PBEsol gives the V-Mn-Fe-Ga compound VMnFeGa in P-43m, #215 a volumetric mass density of 8.365 g cm⁻³, an average nearest-neighbor distance of 2.453 Å and a unit-cell parameter a of 5.685 Å.

r2SCAN gives lutetium scandium indium nitride (LuSc2In2N5) in Imm2, #44 a volumetric mass density of 7.635 g cm⁻³, an average nearest-neighbor distance of 2.278 Å, a unit-cell parameter a of 3.272 Å, a b of 4.630 Å, a unit-cell parameter c of 16.21 Å and an average distance from the Lu site to its 6 nearest neighbors of 2.331 Å.

r2SCAN gives the La-Pd-Au-Sn compound La2Pd4AuSn3 in P-4m2, #115 a volumetric mass density of 9.32 g cm⁻³.

r²SCAN+U gives potassium lead chromium fluoride (KPbCr2F9) in Pnma, #62 a volumetric mass density of 4.68 g cm⁻³.

r²SCAN+rVV10 predicts that W(BO3)2 in C2/m, #12 has a volumetric mass density of 4.72 g cm⁻³.

r²SCAN+rVV10 predicts that MnCr2Te4 in Fd-3m has a volumetric mass density of 5.90 g cm⁻³, a cohesive energy of 3.49 eV per atom and a density of states at the Fermi energy of 0.072 per eV per atom.

r²SCAN+U+rVV10 predicts that Cu2CoSbO5 in P-1, #2 has a volumetric mass density of 5.82 g cm⁻³ and an energy relative to competing phases of 103 meV atom⁻¹.

r²SCAN+U predicts that LiV2O2F2 in I4_1md, #109 has a volumetric mass density of 3.79 g cm⁻³ and an energy relative to competing phases of 113 meV atom⁻¹.

r2SCAN predicts that Ca2Ga(CN2)2N in P21 has a volumetric mass density of 3.08 g cm⁻³, an energy relative to competing phases of 115 meV atom⁻¹ and a cohesive energy of 5.45 eV per atom.

r²SCAN+rVV10 gives gadolinium bismuth oxide (GdBi3O6) in C2/c, #15 a volumetric mass density of 8.46 g cm⁻³, an energy relative to competing phases of 33 meV atom⁻¹ and a cohesive energy of 4.84 eV per atom.

r²SCAN+rVV10 predicts that strontium bismuth oxide (Sr7Bi3O2) in I4/mmm, #139 has a volumetric mass density of 5.94 g cm⁻³, an energy relative to competing phases of 54 meV atom⁻¹, a cohesive energy of 3.95 eV per atom and a density of states at the Fermi energy of 0.31 per eV per atom.

r2SCAN gives zirconium germanide (ZrGe) in Pnma, #62 a volumetric mass density of 7.238 g cm⁻³, an average nearest-neighbor distance of 2.700 Å, a unit-cell parameter a of 7.097 Å, a b of 3.920 Å, a unit-cell parameter c of 5.405 Å and an average bond length from Ge to its 9 closest atoms of 2.796 Å.

PBEsol predicts that MnFeCo2Pb2 in Pmc21 has a volumetric mass density of 11.72 g cm⁻³, an average nearest-neighbor distance of 2.499 Å, a unit-cell parameter a of 4.345 Å, a b of 7.720 Å, a unit-cell parameter c of 5.433 Å and an average distance from the Pb site to its 9 nearest neighbors of 2.743 Å.

r2SCAN predicts that silver titanium nitride (AgTi15N8) in Imm2, #44 has a volumetric mass density of 5.21 g cm⁻³, an energy relative to competing phases of 158 meV atom⁻¹, a cohesive energy of 5.93 eV per atom and a density of states at the Fermi energy of 0.68 per eV per atom.

r²SCAN+rVV10 gives copper chloride (CuCl2) in Pnma, #62 a volumetric mass density of 3.54 g cm⁻³, an energy relative to competing phases of -153 meV atom⁻¹ and a cohesive energy of 3.05 eV per atom. When CuCl2 (C2/m) is measured, the density is 3.386 g/cm³ and the cohesive energy is 192.4 kcal/mol (298 K).

r2SCAN gives the Hf-Ti compound HfTi2 in P-6m2, #187 a volumetric mass density of 8.134 g cm⁻³, an average nearest-neighbor distance of 2.784 Å, a unit-cell parameter a of 4.711 Å, a unit-cell parameter c of 2.913 Å and an average distance from the Ti site to its first coordination shell of 3.014 Å.

HSE06 gives Cu12CdZn5Ge5PoSe24 in C2, #5 a volumetric mass density of 5.57 g cm⁻³ and an energy relative to competing phases of 16 meV atom⁻¹.

r2SCAN gives the Li-Cu-Sn compound LiCu2Sn in P6_3/mmc, #194 a volumetric mass density of 6.98 g cm⁻³, an energy relative to competing phases of 14 meV atom⁻¹, a cohesive energy of 3.33 eV per atom and a density of states at the Fermi energy of 0.21 per eV per atom.

r2SCAN gives Mn6Fe7 in Cm a volumetric mass density of 7.31 g cm⁻³, a cohesive energy of 3.72 eV per atom and a density of states at the Fermi energy of 0.739 per eV per atom.

r2SCAN gives the Mn-Co compound MnCo8 in I4/mmm, #139 a volumetric mass density of 8.71 g cm⁻³, an energy relative to competing phases of 44 meV atom⁻¹, a cohesive energy of 4.57 eV per atom and a density of states at the Fermi energy of 0.59 per eV per atom.

r²SCAN+rVV10 predicts that amorphous Si0.57Al0.43Ox (remark: a learned potential made the glass) has a specific mass of 2.49 g cm⁻³.

r²SCAN+rVV10 gives amorphous Hf53Lu30Y17 oxide (remark: a learned potential made the glass) a gravimetric density of 8.717 g cm⁻³, a modulus of elasticity of 140.139 GPa, a ⟨CN_cation⟩ of 6.361, a mean bond length of 2.181 Å and a ΔEf of -3.778 eV per atom.

r2SCAN predicts that barium tantalum phosphide (BaTa2P2) in I4/mmm, #139 has a volumetric mass density of 8.439 g cm⁻³, an average nearest-neighbor distance of 2.724 Å, a unit-cell parameter a of 3.992 Å, a unit-cell parameter c of 13.86 Å and an average distance from the Ta site to its 8 nearest neighbors of 2.691 Å.

r2SCAN gives the Ce-Ga compound CeGa2 in P6/mmm, #191 a volumetric mass density of 6.83 g cm⁻³.